Computed values

According to PBEsol+D3(BJ), rock-salt cesium hydride has a volume of the unit cell of 228.1 Å³, a number of formula units Z of 4 and a volume per atom of 28.52 Å³.
At the DFT-PBEsol level, Cu3Co (No. 71) shows a volume of the unit cell of 89.51 Å³ and a number of formula units Z of 2.
At the DFT (LDA) level, MgCd3SeS3 (No. 38) shows a volume of the unit cell (16 atoms) of 386.3 Å³.
At the MACE-MPA-0+D3(BJ) (machine-learned potential) level, dicalcium silicide (No. 225) shows a volume of the unit cell of 346.0 Å³, a number of formula units Z of 4 and a volume per atom of 28.83 Å³.
At the r2SCAN+D4 level, (CNCl)4(CCl4) (P-4) shows a volume of the unit cell of 386.9 Å³ and a number of atoms in the cell of 17.
At the DFT-r2SCAN level, Co3Pt2Ni3 (No. 47) shows a volume of the unit cell (8 atoms) of 96.36 Å³.
At the PET-MAD-S 1.6 (machine-learned potential) level, InAlPAs (P3m1) shows a volume of the unit cell of 97.18 Å³ and a number of formula units Z of 1.
According to rev-vdW-DF2, lead(II) oxide (No. 139) has a volume of the unit cell of 218.8 Å³ and a number of formula units Z of 4.
At the DFT-PBEsol level, Mn2Pd5Si (No. 55) (remark: not the ground state) shows a volume of the unit cell of 225.5 Å³ and a number of atoms in the cell of 16.
According to PET-OMat-S (machine-learned potential), Cd4ZnSe4S (P1) has a volume of the unit cell of 277.3 Å³ and a number of atoms in the cell of 10.
According to r2SCAN+rVV10, RhPd3SnTe (Pmn21) has a volume of the unit cell (Z = 2) of 208.6 Å³.
According to DFT-r2SCAN, GaAlO3 (No. 148) has a volume of the unit cell (hexagonal axes) of 271.8 Å³ and a number of formula units Z of 6.